DFT results

| compound | space group | theory | result |
|---|---|---|---|
| WP | I41md | r2SCAN-L | cell volume 117.2 Å³; number of formula units Z 4 |
| BaLa4 | I4/mmm | r2SCAN | unit-cell volume 428.9 Å³; number of atoms in the cell 10; volume per atom 42.89 Å³ |
| MgHfBi2 | R-3m | r2SCAN+rVV10 | conventional cell volume (hexagonal axes) 325.1 Å³; number of formula units Z 3 |
| TlNbO3 | Fd-3m | r2SCAN | unit-cell volume 1214 Å³; number of formula units Z 16 |